{"compound": "K2Na(CO3)(HCO3)·2H2O", "space_group": "Pnma", "method": "r2SCAN+rVV10", "lattice vibrational entropy at 50 K [J/(mol K)]": 32, "lattice vibrational entropy at 100 K [J/(mol K)]": 106, "lattice vibrational entropy at 200 K [J/(mol K)]": 230, "lattice vibrational entropy at 298 K [J/(mol K)]": 324, "lattice vibrational entropy at 600 K [J/(mol K)]": 531, "lattice vibrational entropy at 1000 K [J/(mol K)]": 715}
{"compound": "La2W3O12", "space_group": "C2/c, #15", "method": "r2SCAN", "lattice vibrational entropy at 50 K [J/(mol K)]": 42, "lattice vibrational entropy at 100 K [J/(mol K)]": 122, "lattice vibrational entropy at 200 K [J/(mol K)]": 269, "lattice vibrational entropy at 298 K [J/(mol K)]": 386, "lattice vibrational entropy at 600 K [J/(mol K)]": 634, "lattice vibrational entropy at 1000 K [J/(mol K)]": 838, "observed": "standard entropy = 343 J/(mol K)"}
{"compound": "V-phase Nb4Ni4Si7", "method": "r2SCAN", "lattice vibrational entropy at 50 K [J/(mol K)]": 12, "lattice vibrational entropy at 100 K [J/(mol K)]": 76, "lattice vibrational entropy at 200 K [J/(mol K)]": 228, "lattice vibrational entropy at 298 K [J/(mol K)]": 351, "lattice vibrational entropy at 600 K [J/(mol K)]": 592, "lattice vibrational entropy at 1000 K [J/(mol K)]": 780}
{"compound": "Ba2Fe2Ti4O13", "space_group": "C2/m, #12", "method": "r2SCAN+U", "lattice vibrational entropy at 50 K [J/(mol K)]": 27, "lattice vibrational entropy at 100 K [J/(mol K)]": 97, "lattice vibrational entropy at 200 K [J/(mol K)]": 265, "lattice vibrational entropy at 298 K [J/(mol K)]": 410, "lattice vibrational entropy at 600 K [J/(mol K)]": 727, "lattice vibrational entropy at 1000 K [J/(mol K)]": 981}
{"compound": "MgGa2TeSe3", "space_group": "P1, #1", "method": "r2SCAN+rVV10", "lattice vibrational entropy at 50 K [J/(mol K)]": 37.1, "lattice vibrational entropy at 100 K [J/(mol K)]": 96.6, "lattice vibrational entropy at 200 K [J/(mol K)]": 189.7, "lattice vibrational entropy at 298 K [J/(mol K)]": 253.4, "lattice vibrational entropy at 600 K [J/(mol K)]": 371.7, "lattice vibrational entropy at 1000 K [J/(mol K)]": 459.9}
{"compound": "Ca10(PO4)6Se", "space_group": "P-3, #147", "method": "r2SCAN", "lattice vibrational entropy at 50 K [J/(mol K)]": 49, "lattice vibrational entropy at 100 K [J/(mol K)]": 201, "lattice vibrational entropy at 200 K [J/(mol K)]": 517, "lattice vibrational entropy at 298 K [J/(mol K)]": 775, "lattice vibrational entropy at 600 K [J/(mol K)]": 1345, "lattice vibrational entropy at 1000 K [J/(mol K)]": 1829}
{"compound": "HgCd4O5", "space_group": "C2/m", "method": "r2SCAN", "lattice vibrational entropy at 50 K [J/(mol K)]": 32, "lattice vibrational entropy at 100 K [J/(mol K)]": 99, "lattice vibrational entropy at 200 K [J/(mol K)]": 216, "lattice vibrational entropy at 298 K [J/(mol K)]": 301, "lattice vibrational entropy at 600 K [J/(mol K)]": 466, "lattice vibrational entropy at 1000 K [J/(mol K)]": 591}
{"compound": "KNH2SO3", "space_group": "Pbcm, #57", "method": "r2SCAN", "lattice vibrational entropy at 50 K [J/(mol K)]": 17.6, "lattice vibrational entropy at 100 K [J/(mol K)]": 51.2, "lattice vibrational entropy at 200 K [J/(mol K)]": 104.0, "lattice vibrational entropy at 298 K [J/(mol K)]": 144.0, "lattice vibrational entropy at 600 K [J/(mol K)]": 236.8, "lattice vibrational entropy at 1000 K [J/(mol K)]": 320.0}
{"compound": "HfZr3S8", "space_group": "R-3m, #166", "method": "r2SCAN+rVV10", "lattice vibrational entropy at 50 K [J/(mol K)]": 38, "lattice vibrational entropy at 100 K [J/(mol K)]": 107, "lattice vibrational entropy at 200 K [J/(mol K)]": 244, "lattice vibrational entropy at 298 K [J/(mol K)]": 346, "lattice vibrational entropy at 600 K [J/(mol K)]": 544, "lattice vibrational entropy at 1000 K [J/(mol K)]": 695}
{"compound": "La3BeAlS7", "space_group": "P6_3, #173", "method": "r2SCAN", "lattice vibrational entropy at 50 K [J/(mol K)]": 35, "lattice vibrational entropy at 100 K [J/(mol K)]": 109, "lattice vibrational entropy at 200 K [J/(mol K)]": 247, "lattice vibrational entropy at 298 K [J/(mol K)]": 348, "lattice vibrational entropy at 600 K [J/(mol K)]": 545, "lattice vibrational entropy at 1000 K [J/(mol K)]": 695}
{"compound": "CaSc2O4", "space_group": "Pnma, #62", "method": "r2SCAN", "lattice vibrational entropy at 50 K [J/(mol K)]": 2.8, "lattice vibrational entropy at 100 K [J/(mol K)]": 20.3, "lattice vibrational entropy at 200 K [J/(mol K)]": 72.8, "lattice vibrational entropy at 298 K [J/(mol K)]": 121.8, "lattice vibrational entropy at 600 K [J/(mol K)]": 228.2, "lattice vibrational entropy at 1000 K [J/(mol K)]": 313.6}
{"compound": "InGeIrO6", "space_group": "P-31c, #163", "method": "r2SCAN", "lattice vibrational entropy at 50 K [J/(mol K)]": 9.0, "lattice vibrational entropy at 100 K [J/(mol K)]": 36.0, "lattice vibrational entropy at 200 K [J/(mol K)]": 99.9, "lattice vibrational entropy at 298 K [J/(mol K)]": 158.4, "lattice vibrational entropy at 600 K [J/(mol K)]": 290.7, "lattice vibrational entropy at 1000 K [J/(mol K)]": 398.7}